We ran r2SCAN+SOC on C14 HfFe2 (P63/mmc) and found that its spin contribution to the magnetization is 0.98 T. Experiment gives HfFe2 (MgCu2 type, Fd-3m) a saturation moment per atom of 0.973 μB.
We ran r²SCAN on monoclinic Sc4Zr2In3N3 (C2/c) and found that its Drude plasma frequency is 3.49 eV, its rms Fermi velocity ⟨v_F²⟩^(1/2) is 4.92 ×10⁵ m/s, its figure of merit ρ0λ is 22.1 ×10⁻¹⁶ Ω m², its minimum plasma frequency is 1.44 eV, its maximum Drude plasma frequency is 4.18 eV and its product of bulk resistivity and mean free path (ρ0λ) along the optimal axis is 16.0 ×10⁻¹⁶ Ω m².
We ran r²SCAN on rhombohedral AgSiP (R3m) and found that its root-mean-square displacement of Ag along one axis at 0 K is 0.057 Å, its root-mean-square displacement of Si along one axis at 0 K is 0.049 Å and its root-mean-square displacement of P along one axis at 0 K is 0.047 Å.
We ran r²SCAN on hexagonal SmPdAs (P63mc) and found that its bare conduction-electron plasma energy Ep is 1.63 eV, its minimum unscreened plasma energy over polarizations is 1.11 eV, its energy of the lowest-lying plasmon is 13.79 eV, its total solar absorptance of an opaque surface is 52 %, its daylight transmittance of a 10 nm film is 23 % and its bandwidth of hyperbolic dispersion is 0.00 eV.
We ran HSE06 on tetragonal Ca2Ge7O16 (P-4b2) and found that its calculated smallest direct band-gap energy Eg,dir is 5.09 eV. Experimentally, Ca2Ge7O16 (P-4b2) has an optical gap of 5.5 eV (powder, diffuse reflectance).
We ran HSE06 on monoclinic Cs2Au2P2S6 (C2/m) and found that its calculated Eg is 2.72 eV.
When orthorhombic Y5AuSb2 (Pnma) is calculated with r2SCAN+rVV10, the total spin moment (SOC included) is 1.03 μB per formula unit.
When monoclinic SrFeTeO6 (C2) (for T = 600 K) is calculated with r2SCAN+U, the 100 × F_cubic/F_harmonic at classical thermal displacements is 21, the percentage contribution of four-phonon processes to the scattering of heat-carrying phonons is 9 and the coherence contribution to lattice thermal conductivity in percent is 11.
When Tm4HgS2 (Cmcm) is calculated with r²SCAN, the electron-phonon resistivity at 300 K is 69.1 μΩ cm.
We ran HSEsol on tetragonal KO2 (I4/mmm) (remark: in its own antiferromagnetic order) and found that its magnetic moment per atom is 0.00 μ_B/atom.
We ran r²SCAN on a neutral Ir vacancy in Ru3Ir2Cu2Al3 (P-1) (30-atom cell, from the pure elements) and found that its E_form is 1.53 eV.
When rhombohedral VWF6 (R-3) is calculated with HSE06, the calculated smallest direct band-gap energy Eg,dir is 1.37 eV.
When orthorhombic Sc2AgIn5 (Pbam) is calculated with r²SCAN, the bare conduction-electron plasma energy Ep is 4.28 eV, the minimum unscreened plasma energy over polarizations is 4.16 eV, the energy of the lowest-lying plasmon is 12.15 eV, the quasi-static Q_LSPR (−ε1/ε2) at 633 nm is 0.44, the total solar absorptance of an opaque surface is 36 % and the daylight transmittance of a 10 nm film is 18 %.
We ran r²SCAN on monoclinic ZrAu6Zn (C2/m) and found that its stiffness coefficient c11 is 212 GPa, its stiffness coefficient c12 is 138 GPa, its stiffness coefficient c13 is 112 GPa, its stiffness coefficient c22 is 167 GPa, its stiffness coefficient c23 is 133 GPa and its stiffness coefficient c33 is 190 GPa.
We ran r2SCAN+rVV10 on rhombohedral BiInSe2 (R3m) (for T = 300 K) and found that its phonon frequency below which 50% of the heat is carried for a grain size of 100 nm is 33 1/cm and its phonon frequency below which 90% of the heat is carried for a grain size of 100 nm is 97 1/cm.
When a statistically disordered mixed crystal of Sc0.75Al1.25O3 (R-3c) is calculated with r²SCAN, the E_f is -3.43 eV/atom.
We ran r²SCAN on trigonal LaGaTeO6 (P-31c) and found that its modulus of rigidity is 59.7 GPa, its elastic modulus is 158 GPa, its Poisson's ratio is 0.32, its calculated density is 5.96 g/cm^3, its bulk modulus is 143 GPa and its universal elastic anisotropy (AU) is 0.97.
We ran r2SCAN with HSE06 band edges on a Cd self-interstitial (Cd_{i}) in orthorhombic Cd2BeO3 (Cmc21) (remark: further charges may be stable) and found that its (+1/+2) double donor level above the valence band is 2.03 eV, its (+1/+2) double donor level below the conduction band is 0.12 eV, its (0/+1) donor level above the valence band is 2.12 eV and its (0/+1) donor level below the conduction band is 0.03 eV.
When monoclinic AgGaAl4 (P21/m) is calculated with r²SCAN, the K0 is 89 GPa.
We ran r2SCAN+rVV10 on amorphous Hf62Zr33La5 oxide (remark: a learned potential made the glass) and found that its mass density (ρ) is 8.05 g/cm^3.
When monoclinic Li2Hg(HF2)F4 (C2/m) is calculated with r²SCAN, the electron DOS effective mass is 20 m0, the NC (300 K) is 2.2e+21 cm⁻³, the energy of the next same-spin conduction band above the lowest conduction band is 3.67 eV, the effective mass of holes is 5.3 m0, the DOS effective mass m*_DOS (holes) is 16 m0 and the effective density of states for holes at T = 300 K is 1.6e+21 cm⁻³.
We ran r²SCAN on cubic Ra (Im-3m) and found that its mean Bader charge on radium atoms is 0.00 e.
When monoclinic RbSrSiO3(OH) (P21) is calculated with r²SCAN, the me* is 0.48 m0.
When p-type transport in orthorhombic Ba2HfO4 (Pbam) is calculated with HSE06+SOC, the S (600 K, doping 1e+18 cm⁻³) is 785 uV/K, the S (600 K, doping 1e+19 cm⁻³) is 586 uV/K, the S (600 K, doping 1e+20 cm⁻³) is 389 uV/K and the S (600 K, doping 1e+21 cm⁻³) is 197 uV/K.
We ran r²SCAN on trigonal Cu5Zn4Al (P-3m1) and found that its root mean square Fermi velocity is 10.89 10⁵ m/s, its plasma frequency ωp along a is 7.95 eV, its plasma frequency along the b axis is 7.95 eV and its ωp,c is 5.85 eV.
When rhombohedral Y8P3NS4 (R-3m) is calculated with r²SCAN, the Im ε_inter at ħω = 0.5 eV is 28, the Im ε_inter at ħω = 0.75 eV is 9.4, the Im ε_inter at ħω = 1 eV is 5.7, the Im ε_inter at ħω = 1.25 eV is 4.9, the Im ε_inter at ħω = 1.5 eV is 2.7 and the Im ε_inter at ħω = 2 eV is 1.3.
We ran r²SCAN on orthorhombic KP (P212121) (remark: signs depend on the cell's orientation) and found that its NLO coefficient d14 is -3.19 pm/V.
When BaBi4Ti4O15 (I4/mmm) is calculated with r²SCAN (remark: has imaginary modes), the largest imaginary phonon frequency is -157 1/cm, the highest lattice vibrational frequency is 845 1/cm and the frequency of the highest longitudinal optical (LO) mode at the Γ point is 837 1/cm.
When tetragonal Al2S3 (I41/amd) (for T = 300 K) is calculated with r²SCAN, the median MFP of heat-carrying phonons is 70 nm, the median phonon group velocity (heat-carrying modes) is 4.1 km/s and the median lifetime of the phonons responsible for heat conduction is 14 ps.
When the (010) surface plane of orthorhombic CaTa8C8 (Cmmm) is calculated with r²SCAN, the γ_surf is 0.57 J/m².
When cubic TaMnFeGa (F-43m) is calculated with r²SCAN, the Im ε_inter at ħω = 3 eV is 18 and the Im ε_inter at ħω = 5 eV is 12.
When rhombohedral BaSc2Pd9 (R-3m) is calculated with r²SCAN, the Im ε_inter at ħω = 3 eV is 14 and the Im ε_inter at ħω = 5 eV is 5.4.